Simulation summary

crystal	space group	system	functional	remark	result
monoclinic pentascandium octachloride	No. 12	-	r2SCAN+rVV10	-	elastic constant (C44) 24.8 GPa; elastic constant (C55) 16.4 GPa; elastic constant (C66) 21.6 GPa; elastic constant (C15) -1.1 GPa; elastic constant (C25) 2.4 GPa; elastic constant (C35) -5.9 GPa
Hf2CoP	P21/m	-	DFT-r2SCAN	-	electrons per atom (filled shells, Hf 5d) 3.1; band centre from the Fermi level (filled shells, Hf 5d) -2.39 eV; electrons per atom (filled shells, Co 3d) 7.9; band centre from the Fermi level (filled shells, Co 3d) -1.85 eV; electrons per atom (filled shells, P 3p) 3.8; band centre from the Fermi level (filled shells, P 3p) -4.55 eV
MgHf2Au3	P4/mmm	at 7.5 GPa	DFT-PBEsol	-	density of states within about 0.2 eV of the Fermi level 0.699 states/eV per atom
hexagonal CaPd2Ag3	No. 191	-	DFT-r2SCAN	-	nearest neighbours (Ag–Ag) 2.72 Å; nearest neighbours (Pd–Ag) 2.77 Å; nearest neighbours (Ca–Pd) 3.14 Å
monoclinic Pd5Ga	No. 12	-	DFT-r2SCAN	-	formation energy -0.33 eV/atom
C4H5N3O4S	P21/c	-	r2SCAN+rVV10 shifted to the HSE06 gap	-	refractive index at long wavelengths 1.75; electronic permittivity 3.05; refractive index at 589 nm 1.78; birefringence at long wavelengths 0.346; birefringence at 589 nm 0.369; Abbe number 33
tetragonal NiZn3	No. 139	-	DFT-r2SCAN	-	reflectance (450 nm) 54 %; reflectance (550 nm) 52 %; reflectance (633 nm) 50 %; reflectance (650 nm) 49 %
cubic Mn2FeAs	No. 216	-0.5% [111] uniaxial strain	SevenNet-0 (machine-learned potential)	-	volume 11.6 Å³/atom
NaTlHg2Cl8	P-1	-	r2SCAN+rVV10	-	nearest neighbours (Hg–Cl) 2.37 Å; nearest neighbours (Tl–Cl) 2.53 Å; nearest neighbours (Na–Cl) 2.74 Å
monoclinic CaV(AsO4)2	No. 12	-	r2SCAN+U	-	bulk modulus 70 GPa
tetragonal AgBi4F13	No. 82	interstitial bismuth	r2SCAN with HSE06 band edges	further charges may be stable	transition level above valence band (+3/+2) 3.05 eV; transition level below conduction band (+3/+2) 2.61 eV; transition level above valence band (+2/+1) 3.20 eV; transition level below conduction band (+2/+1) 2.46 eV; transition level above valence band (+1/-3) 3.84 eV; transition level below conduction band (+1/-3) 1.82 eV
tetragonal HfPd2Pt	No. 139	-	DFT-r2SCAN	-	mean Bader charge (Hf) 1.88 e; mean Bader charge (Pd) -0.48 e; mean Bader charge (Pt) -0.91 e
Ba3GeO	Imma	-	r2SCAN+rVV10 shifted to the HSE06 gap	-	refractive index at long wavelengths 3.95; electronic permittivity 15.6; refractive index at 589 nm 3.36; birefringence at long wavelengths 0.253; birefringence at 589 nm 0.762; onset of direct absorption at 1 per μm 0.43 eV
tetragonal SrMoO4(001)/scheelite-type CaZnF4(001)	-	-	r2SCAN+rVV10	-	work of separation 1.39 J/m²; shortest distance across 2.43 Å; interface dipole -0.39 eV
triclinic Y5SiSe5	No. 2	-	DFT-r2SCAN	-	density of states within about 0.4 eV of the Fermi level 0.212 states/eV per atom
hexagonal Be2Ti	No. 191	-	DFT (LDA)	-	density of states within about 0.2 eV of the Fermi level 0.689 states/eV per atom; mean Fermi velocity 3.529 10⁵ m/s